DFT results

With r2SCAN+SOC, we obtain for Fe2Au6Ag [No. 12] (remark: another spin order may be lower) a net magnetic moment per f.u. of 6.88 μ_B. Calculations on SbTe5 [No. 166] with rev-vdW-DF2 yield a total spin moment of 0.00 μB per formula unit. Calculations on U2Pt2In [No. 127] with DFT (PBEsol) (remark: not the ground state) yield a total spin moment per formula unit of 3.42 μB. With DFT (r2SCAN), we obtain for LaPt3 [No. 221] a magnetic moment of 0.00 μB/formula unit. With r2SCAN+U, we obtain for NaCr(CO3)(PO4) [No. 4] a net magnetic moment of 2.00 μB per formula unit. With DFT (r2SCAN), we obtain for TaFeNiAl [No. 119] (remark: another spin order may be lower) a total spin moment per formula unit of 2.00 μB. With PBE+U, we obtain for Bi2In2Co2O9 [No. 55] a total moment μ_tot of 0.00 μB per formula unit. Calculations on Ca6HfS8 [Fm-3m] with DFT (r2SCAN) yield a total spin moment per formula unit of 0.00 μB. With r2SCAN+rVV10, we obtain for CdZnBe3S5 [P1] a net moment per formula unit of 0.00 μB. Calculations on NiFe2TiO6 [R3] with r2SCAN+U yield a magnetic moment of 2.0 μB per formula unit. With hybrid DFT (HSE06), we obtain for KLiSe [No. 129] a total spin moment per formula unit of 0.00 μB. With DFT (r2SCAN), we obtain for BiCu6O8 [No. 225] a total magnetic moment of 0.00 μB per formula unit. Calculations on NaCuP2O6 [No. 15] with DFT (r2SCAN) yield a total moment μ_tot of 0.00 μB per formula unit. With DFT (r2SCAN), we obtain for Ni3Au3Pd2 [No. 21] (remark: another spin order may be lower) a net moment of 2.89 μB/formula unit. With hybrid DFT (HSE06), we obtain for cristobalite-type boron arsenate a total magnetic moment per formula unit of 0.00 μB. Calculations on ScRu2Cu3Zn4 [No. 123] with DFT (r2SCAN) yield a magnetic moment of 0.38 μB per formula unit.